## YCuSnS3 (Ama2)
r²SCAN results
remark: signs depend on the cell's orientation
piezoelectric constant d15: -16.5 pC/N
piezoelectric constant d24: -13.6 pC/N
piezoelectric constant d31: -2.3 pC/N
piezoelectric constant d32: 0.0 pC/N
piezoelectric constant d33: -12.3 pC/N

## Cu2MnSiTe4 (#121)
r2SCAN+rVV10 and PBEsol+U results
remark: signs depend on the cell's orientation
piezoelectric constant d14: 1.7 pC/N
piezoelectric constant d36: 0.9 pC/N